DFT results

formula, space group, functional, resistivity times mean free path along worst axis [×10⁻¹⁶ Ω m²]
Zr4GaP, P4/mcc, DFT (r2SCAN), 23.8